DFT results

With PET-OMAD-S (machine-learned potential), we obtain for monoclinic NaSr₂LaSe₄ (P2/m) (using the NaSr₂LaS₄ cell parameters) a softest optical mode frequency at q = 0 (negative if unstable) of 46.29 cm^-1.